* Ag2MgI4 [I-42m]: r²SCAN+rVV10, for one domain at 0 K absolute c-axis piezoelectric strain coefficient d33 0.0 pC/N
* Li2BaGeSe4 [I-42m]: r²SCAN, for one domain at 0 K absolute c-axis piezoelectric strain coefficient d33 0.0 pC/N
* LaMgNSe [P3m1]: r²SCAN, for one domain at 0 K absolute c-axis piezoelectric strain coefficient d33 4.4 pC/N
* lithium orthovanadate [P63mc, No. 186]: r²SCAN, for one domain at 0 K absolute c-axis piezoelectric strain coefficient d33 10.1 pC/N
* ZrGa2ZnN4 [R3m, No. 160]: r²SCAN+rVV10, for one domain at 0 K absolute c-axis piezoelectric strain coefficient d33 1.5 pC/N
* SrLi2SiS4 [I-42m, No. 121]: r²SCAN, for one domain at 0 K absolute c-axis piezoelectric strain coefficient d33 0.0 pC/N
* strontium carbonate [P63mc, No. 186]: r²SCAN, for one domain at 0 K absolute c-axis piezoelectric strain coefficient d33 8.0 pC/N
* K3Ta3O12B2 [P-62m, No. 189]: r²SCAN, for one domain at 0 K absolute c-axis piezoelectric strain coefficient d33 0.0 pC/N
* NaBa(CO3)F [P-6m2]: r²SCAN, for one domain at 0 K absolute c-axis piezoelectric strain coefficient d33 0.0 pC/N
* Y3LiSiSe6S [P63, No. 173]: r²SCAN, for one domain at 0 K absolute c-axis piezoelectric strain coefficient d33 117.4 pC/N
* ZnMgO2 [Pna21, No. 33]: r²SCAN, for one domain at 0 K absolute c-axis piezoelectric strain coefficient d33 15.8 pC/N